Calculated properties

Cs3V2Cl9 [P63/mmc] by r2SCAN+U+rVV10 => vibrational entropy (50 K) 92 J/(mol K), vibrational entropy (100 K) 224 J/(mol K), vibrational entropy (200 K) 416 J/(mol K), vibrational entropy (298 K) 543 J/(mol K), vibrational entropy (600 K) 780 J/(mol K), vibrational entropy (1000 K) 956 J/(mol K)
trigonal Sr2Ag6In [No. 164] by DFT-r2SCAN => energy above hull 37 meV/atom, cohesive energy 2.81 eV/atom, states at Fermi level 0.42 per eV per atom, unenhanced Sommerfeld coefficient 9.00 mJ/(mol K²), density 7.46 g/cm³
monoclinic Ca8PdAg2 [No. 8] by DFT-r2SCAN => energy above hull 77 meV/atom, cohesive energy 2.62 eV/atom, states at Fermi level 0.70 per eV per atom, unenhanced Sommerfeld coefficient 18.0 mJ/(mol K²), density 2.91 g/cm³
IrPtBi6 [C2/m] by r2SCAN+rVV10 => energy above hull 37 meV/atom, cohesive energy 3.72 eV/atom, states at Fermi level 0.57 per eV per atom, unenhanced Sommerfeld coefficient 10.72 mJ/(mol K²), density 11.69 g/cm³, formation energy with spin-orbit coupling -0.018 eV/atom
rhombohedral Ru3PtAl4 (11-20) [No. 166], 4.2 Å film by PBEsol+DMFT => electronic heat capacity coefficient γ 31.488 mJ/(mol K²)
monoclinic Mo2P3 [No. 12] by DFT-r2SCAN => energy above hull 81 meV/atom, cohesive energy 4.82 eV/atom, states at Fermi level 0.30 per eV per atom, unenhanced Sommerfeld coefficient 3.55 mJ/(mol K²), density 6.09 g/cm³
trigonal Ti2N [No. 164], on the lattice of Hf2N by PBEsol+DMFT => electronic heat capacity coefficient γ 8.187 mJ/(mol K²)
hexagonal HoRhSn [No. 189] by DFT-r2SCAN (remark: 4f levels left out) => energy above hull 0.0 meV/atom, states at Fermi level 0.54 per eV per atom, unenhanced Sommerfeld coefficient 3.84 mJ/(mol K²), density 10.4 g/cm³, formation energy with spin-orbit coupling -0.974 eV/atom